Computed values

| formula | symmetry | case | method | remark | result | experiment |
|---|---|---|---|---|---|---|
| GeMn2S4 | #141 | - | HSE06 hybrid DFT | doubtful: the run may have ended in a false, metastable or unconverged electronic or spin state | maximum site-projected spin moment 2.880 μ_B | GeMn2S4 (orthorhombic, Pnma): ordered moment = 4.7 μB (for Mn, 4.2 K) |
| CoRuScZr | #216 | same cell size and shape as ScZrRuIr | r²SCAN+SOC | - | maximum site-projected spin moment 1.308 μ_B; largest single-atom μ_orb (magnitude) 0.043 μ_B | - |
| C2MgMnO6 | #148 | (10-10) in-plane biaxial strain of -1.5% | optB88-vdW+U | - | maximum site-projected spin moment 4.660 μ_B | - |
| Br3Mn | #148 | ferromagnetic configuration | optPBE-vdW | - | maximum site-projected spin moment 3.765 μ_B | - |